With r2SCAN, we obtain for SrAl<sub>2</sub>C<sub>2</sub> in P-3m1 (T = 300 K) a κ<sub>L</sub> ∥ a (within one 100 nm grain) of 14 W/(m·K), an intragrain lattice thermal conductivity along b for a grain size of 100 nm of 14 W/(m·K) and a κ<sub>L</sub> along c in a single 100 nm grain of 4.9 W/(m·K).

Calculations on BaCaSi in P4/nmm (T = 300 K) with r2SCAN yield a κ<sub>L</sub> ∥ a (within one 100 nm grain) of 2.3 W/(m·K), an intragrain lattice thermal conductivity along b for a grain size of 100 nm of 2.3 W/(m·K) and a κ<sub>L</sub> along c in a single 100 nm grain of 1.0 W/(m·K).

With r2SCAN, we obtain for Mg<sub>2</sub>TaN<sub>3</sub> in C2/c (T = 600 K) a κ<sub>L</sub> ∥ a (within one 100 nm grain) of 6.7 W/(m·K), an intragrain lattice thermal conductivity along b for a grain size of 100 nm of 3.8 W/(m·K) and a κ<sub>L</sub> along c in a single 100 nm grain of 8.0 W/(m·K).

With r2SCAN, we obtain for CaB<sub>2</sub>S<sub>4</sub> in Cccm (T = 600 K) a κ<sub>L</sub> ∥ a (within one 100 nm grain) of 7.7 W/(m·K), an intragrain lattice thermal conductivity along b for a grain size of 100 nm of 1.9 W/(m·K) and a κ<sub>L</sub> along c in a single 100 nm grain of 1.6 W/(m·K).